When trirutile-type MgTa2O6 is calculated with DFT (r2SCAN), the strongest infrared line wavenumber is 277 cm⁻¹, the band strength A of the most intense IR absorption is 3993 km/mol, the total IR intensity is 13483 km/mol and the highest polar longitudinal optical phonon frequency is 884 cm⁻¹.
When Tl2ZrS3 [P21/m] is calculated with r²SCAN+rVV10 and r²SCAN, the strongest infrared line wavenumber is 153 cm⁻¹, the band strength A of the most intense IR absorption is 1372 km/mol, the total IR intensity is 3706 km/mol and the highest polar longitudinal optical phonon frequency is 345 cm⁻¹.
We ran DFT (r2SCAN) on Zn2InPN4 [Pmn21] and found that its strongest infrared line wavenumber is 832 cm⁻¹, its band strength A of the most intense IR absorption is 1464 km/mol, its total IR intensity is 7941 km/mol and its highest polar longitudinal optical phonon frequency is 959 cm⁻¹.
When ZnTiSb2O6 [P1] is calculated with DFT (r2SCAN), the strongest infrared line wavenumber is 514 cm⁻¹, the band strength A of the most intense IR absorption is 1254 km/mol, the total IR intensity is 9919 km/mol and the highest polar longitudinal optical phonon frequency is 793 cm⁻¹.
When La3AlVS7 [P63] is calculated with r²SCAN and HSE06, the strongest infrared line wavenumber is 247 cm⁻¹, the band strength A of the most intense IR absorption is 1312 km/mol, the total IR intensity is 5552 km/mol and the highest polar longitudinal optical phonon frequency is 490 cm⁻¹.
When MgNi2O3 [Immm] is calculated with r²SCAN+U and HSE06, the strongest infrared line wavenumber is 403 cm⁻¹, the band strength A of the most intense IR absorption is 1116 km/mol, the total IR intensity is 3395 km/mol and the highest polar longitudinal optical phonon frequency is 640 cm⁻¹.
We ran DFT (r2SCAN) on Sr5(BO3)3F [Pnma] and found that its strongest infrared line wavenumber is 1224 cm⁻¹, its band strength A of the most intense IR absorption is 2784 km/mol, its total IR intensity is 10953 km/mol and its highest polar longitudinal optical phonon frequency is 1347 cm⁻¹.
When ZnO [P3m1] is calculated with DFT (r2SCAN), the strongest infrared line wavenumber is 393 cm⁻¹, the band strength A of the most intense IR absorption is 663 km/mol, the total IR intensity is 1013 km/mol and the highest polar longitudinal optical phonon frequency is 562 cm⁻¹. Experimentally, ZnO (hexagonal, P63mc) has a zone-centre LO phonon of 72 meV (300 K).
We ran DFT (r2SCAN) on Rb4Nb2Si8O23 [P-1] and found that its strongest infrared line wavenumber is 968 cm⁻¹, its band strength A of the most intense IR absorption is 6041 km/mol, its total IR intensity is 31663 km/mol and its highest polar longitudinal optical phonon frequency is 1204 cm⁻¹.
When La2NiPtO6 [C2/m] is calculated with r²SCAN+U and HSE06, the strongest infrared line wavenumber is 576 cm⁻¹, the band strength A of the most intense IR absorption is 1123 km/mol, the total IR intensity is 7431 km/mol and the highest polar longitudinal optical phonon frequency is 688 cm⁻¹.
We ran DFT (r2SCAN) on Zn3BeO4 [I-42m] and found that its strongest infrared line wavenumber is 658 cm⁻¹, its band strength A of the most intense IR absorption is 1687 km/mol, its total IR intensity is 4768 km/mol and its highest polar longitudinal optical phonon frequency is 789 cm⁻¹.
We ran DFT (r2SCAN) on Sr2TiO4 [P21/c] and found that its strongest infrared line wavenumber is 676 cm⁻¹, its band strength A of the most intense IR absorption is 977 km/mol, its total IR intensity is 4819 km/mol and its highest polar longitudinal optical phonon frequency is 859 cm⁻¹.